Computed values

Compound & Symmetry & Case & Method & Result \\
\hline
monoclinic La$_3$Rh$_2$Ga$_3$ & C2/m, no. 12 & - & r²SCAN & interband imaginary permittivity ε″ at 0.5 eV 54; interband imaginary permittivity ε″ at 0.75 eV 47; interband imaginary permittivity ε″ at 1 eV 38; interband imaginary permittivity ε″ at 1.25 eV 32; interband imaginary permittivity ε″ at 1.5 eV 27; interband imaginary permittivity ε″ at 2 eV 20 \\
rhombohedral Mn$_2$Pd$_4$SnSb & R$\bar{3}$m, no. 166 & - & r²SCAN+rVV10 & D(E) averaged from about 0.4 eV below to about 0.4 eV above E$_F$ 0.385 states/eV per atom; DOS spin polarization near E$_F$ -7.09 %; maximum atom-resolved spin moment 4.290 μB \\
La2Pd4ZnP3 & P-4m2 & - & r²SCAN & resistivity–mean free path product along the worst axis 32.8 ×10⁻¹⁶ Ω m² \\
Zr3NiO & Cmcm & +2.25% biaxial strain in the (010) plane & MACE-MPA-0 (machine-learned potential) & energy relative to the unstrained structure 9.726 meV per atom; average in-plane stress (σ$_{xx}$ + σ$_{yy}$)/2 (tensile > 0) 3.964 GPa \\
orthorhombic Ti$_2$Mo & Fmmm, no. 69 & - & PET-OMat-S (machine-learned potential) & heat of formation -0.04 eV atom⁻¹ \\
orthorhombic Sr$_4$Zn$_3$In & Pmm2, no. 25 & - & r²SCAN & interband imaginary permittivity ε″ at 3 eV 4.8; interband imaginary permittivity ε″ at 5 eV 3.5 \\
TiNiPtIn & F-43m & - & r²SCAN & Ti 3d electron count per atom (filled states) 2.8; centroid of the occupied Ti 3d PDOS (E$_F$ = 0) -2.46 eV; Ni 3d electron count per atom (filled states) 8.9; centroid of the occupied Ni 3d PDOS (E$_F$ = 0) -1.76 eV; Pt 5d electron count per atom (filled states) 8.9; centroid of the occupied Pt 5d PDOS (E$_F$ = 0) -4.15 eV \\
orthorhombic La$_3$Mg$_4$Si$_4$ & Immm, no. 71 & - & r²SCAN & Si–Si nearest-neighbor distance 2.36 Å; minimum magnesium–silicon bond distance d$_{min}$ 2.57 Å; minimum lanthanum–magnesium bond distance d$_{min}$ 3.30 Å; minimum lanthanum–silicon bond distance d$_{min}$ 3.34 Å \\